Computed values

Within r2SCAN, Cu1 Gd1 Mg1 (P-62m) is found to have a site moments (Gd) of 7.28 μB and a site moments (Mg) of 0.03 μB.
Within r2SCAN, Ni3 P4 Rh1 Y2 (P-4m2) is found to have a site moments (Rh) of 0.16 μB.
Within r2SCAN+rVV10, Cs3Ce2BiSe6 (C2/m) is found to have a site moments (Ce) of 1.02 μB.
Within r2SCAN, Am1 Li2 O3 (Cmmm) is found to have a site moments (Am) of 4.70 μB.
Within r2SCAN+rVV10, Rb3 S6 U1 Y2 (C2/m) is found to have a site moments (U) of 2.61 μB.
Within r2SCAN+U, MgMnFeO4 (P4122) is found to have a site moments (Mn) of -3.36 μB and a site moments (Fe) of 3.97 μB.
Co1 F6 Tc1 (R-3) was studied in r2SCAN+U, where its site moments (Co) equals 2.64 μB, its site moments (Tc) equals -1.72 μB and its site moments (F) equals -0.04 μB.
Li5 Mn1 Ni4 O10 (P-1) was studied in r2SCAN+U, where its site moments (Mn) equals 2.66 μB.